Crystal, Space group, Theory, Calculated smallest valence-to-conduction band separation at the same k-point [eV], ρ_calc [g/cm³], Energy above the convex hull of competing phases [meV atom⁻¹]
AlGaLu2O6, P2_1/c, HSE, 6.70, 8.74, 34